First-principles data

1. Co$_2$Si(100) on TeO$_3$(01-12): r²SCAN+rVV10 minimum interfacial distance 1.64 Å, interface dipole barrier -3.45 eV
2. LaMg$_3$(100) on SrS$_2$(001): r²SCAN+rVV10 minimum interfacial distance 2.53 Å, interface dipole barrier -1.42 eV
3. P63/mmc Hf(0001) on Pm-3m LaAlO3(110): r²SCAN+rVV10 minimum interfacial distance 2.00 Å, interface dipole barrier 1.86 eV
4. P213 RhSi(100) on P-43m Cu3TaS4(100): r²SCAN+rVV10 minimum interfacial distance 2.30 Å, interface dipole barrier -0.24 eV